orthorhombic Pb2TiTcO6 (Pnc2, orthorhombic) | r2SCAN meta-GGA | volume of the unit cell: 251.2 Å³ | number of formula units Z: 2 | volume per atom: 12.56 Å³